P41212 SiO2(100) on top of Ia-3 Sc2O3(110) by r²SCAN+rVV10 → shortest interfacial contact distance 1.63 Å
vanadium chromium germanide (V3Cr3Ge2) (R32, No. 155) by PET-OMat-S (machine-learned potential) → C44 106.8 GPa, Poisson's ratio (Voigt–Reuss–Hill average) 0.276, vL (polycrystal) 6.821 km s⁻¹, isotropic aggregate VS 3.797 km s⁻¹, Debye temperature ΘD from the average sound velocity 539.8 K
HfNbCS (P-6m2) by HSE06 hybrid DFT → N(E) within ~0.4 eV of EF 0.268 states/eV per atom
C18H14I2N2O2 (P-1, No. 2) by r²SCAN+rVV10 → calculated min. direct gap 1.77 eV, calculated fundamental gap including spin–orbit effects 1.71 eV
Ti-W compound TiW2 (Fd-3m, No. 227) by r2SCAN meta-GGA → net magnetic moment μ 0.00 μB/atom
calcium scandium indium oxide (Ca2ScInO) (P4/mmm, No. 123) by r2SCAN meta-GGA → solar absorptance αs (opaque) 53 %, luminous transmittance T_lum for a 10 nm thin film 30 %, spectral width of the indefinite-permittivity range 0.00 eV, interband ε2 averaged over 800–2500 nm 19
cesium rubidium tungsten fluoride (CsRbWF6) (P-31c, No. 163) by r²SCAN+U → energy above the hull (EAH) 52 meV per atom, ρ_calc 4.14 g/cm³
Au2SiSb5Se6 (P1, No. 1), close dopant pair by GGA-PBEsol → d_min(Si–Si) 3.530 Å